{"formula": "HfTiPd₂Sn₂", "sg": "Pm", "xc": "r2SCAN meta-GGA", "energy above hull [meV/atom]": 6, "cohesive energy [eV/atom]": 4.99, "density [g/cm³]": 9.20, "formation energy with spin-orbit coupling [eV/atom]": -0.697}
{"formula": "TiV₃Sb₂(PO₄)₆", "sg": "P1", "xc": "r2SCAN+U", "energy above hull [meV/atom]": 62, "density [g/cm³]": 3.54, "formation energy with spin-orbit coupling [eV/atom]": -2.416}
{"formula": "Nb₂MoO₆", "sg": "P2/c", "xc": "r2SCAN+U", "energy above hull [meV/atom]": 71, "density [g/cm³]": 5.84}
{"formula": "K₅AuSb₂", "sg": "R3̄m", "xc": "r2SCAN+rVV10", "energy above hull [meV/atom]": 0.0, "cohesive energy [eV/atom]": 2.34, "density [g/cm³]": 3.69, "formation energy with spin-orbit coupling [eV/atom]": -0.583}